According to r2SCAN + spin-orbit coupling, In2Sr3P4 [Pnnm] (remark: The undoped crystal's own electrons and holes change the coefficient by 10 μV/K or more up to 10¹⁸ per cm³ at 900 K, and the second set's often at heavier doping and lower temperature too. Those values hang on the gap, and on giving electrons and holes the same relaxation time. r2SCAN usually makes a gap too narrow. HSE06 gives these bands a gap of 1.33 eV) has a thermoelectric power of the undoped crystal at 600 K with density-of-states scattering of -707 μV/K and a thermoelectric power of the undoped crystal at 900 K with density-of-states scattering of -457 μV/K.

At the HSE06 + spin-orbit coupling level, BaTe2 [Pnma] shows a thermoelectric power of the undoped crystal at 600 K with density-of-states scattering of -346 μV/K and a thermoelectric power of the undoped crystal at 900 K with density-of-states scattering of -273 μV/K.

At the HSE06 + spin-orbit coupling level, K5Te3 [I4/m] shows a thermoelectric power of the undoped crystal at 600 K with density-of-states scattering of -706 μV/K and a thermoelectric power of the undoped crystal at 900 K with density-of-states scattering of -485 μV/K.

At the r2SCAN + spin-orbit coupling level, BiSiSe3 [R-3] (remark: The undoped crystal's own electrons and holes change the coefficient by 10 μV/K or more up to 10¹⁸ per cm³ at 600 K and up to 10¹⁹ at 900 K, and the second set's often at heavier doping and lower temperature too. Those values hang on the gap, and on giving electrons and holes the same relaxation time. r2SCAN usually makes a gap too narrow. HSE06 gives these bands a gap of 0.72 eV) shows a thermoelectric power of the undoped crystal at room temperature with density-of-states scattering of -669 μV/K, a thermoelectric power of the undoped crystal at 600 K with density-of-states scattering of -321 μV/K and a thermoelectric power of the undoped crystal at 900 K with density-of-states scattering of -168 μV/K.